{"formula": "La2MnTiO6", "sg": "P21/c", "case": "at 300 K", "xc": "r2SCAN+U", "lattice thermal conductivity [W/(m K)]": 3.4, "isotopically pure lattice thermal conductivity [W/(m K)]": 3.4, "lattice thermal conductivity in 100 nm grains [W/(m K)]": 2.4, "lattice thermal diffusivity [mm²/s]": 1.3, "isochoric heat capacity [MJ/(m³ K)]": 2.66, "heat capacity weighted anharmonic linewidth percent of frequency": 3.6}
{"formula": "CuYBaTe3", "sg": "Cmcm, orthorhombic", "case": "at 300 K", "xc": "r2SCAN+rVV10", "lattice thermal conductivity [W/(m K)]": 1.6, "isotopically pure lattice thermal conductivity [W/(m K)]": 1.6, "lattice thermal conductivity in 100 nm grains [W/(m K)]": 1.3, "lattice thermal diffusivity [mm²/s]": 1.2, "isochoric heat capacity [MJ/(m³ K)]": 1.31, "heat capacity weighted anharmonic linewidth percent of frequency": 2.6}
{"formula": "ScRuSbO6", "sg": "P42nm", "case": "at 600 K", "xc": "r²SCAN", "lattice thermal conductivity [W/(m K)]": 10, "isotopically pure lattice thermal conductivity [W/(m K)]": 10, "lattice thermal conductivity in 100 nm grains [W/(m K)]": 7.0, "lattice thermal diffusivity [mm²/s]": 3.1, "isochoric heat capacity [MJ/(m³ K)]": 3.32, "heat capacity weighted anharmonic linewidth percent of frequency": 2.1}
{"formula": "Ga2ZnTeSe3", "sg": "P1, triclinic", "case": "at 300 K", "xc": "r2SCAN+rVV10", "lattice thermal conductivity (a) [W/(m K)]": 7.0, "lattice thermal conductivity (b) [W/(m K)]": 6.9, "lattice thermal conductivity (c) [W/(m K)]": 8.4}